First-principles data

At the PBEsol level, Ba2CuFe3Ga10 (Cm, no. 8) (remark: another spin order may be lower) shows a total spin moment of 3.17 μB/formula unit. According to r²SCAN, Li2Np2VS6 (C2/m) has a total spin moment of 9.00 μB/formula unit.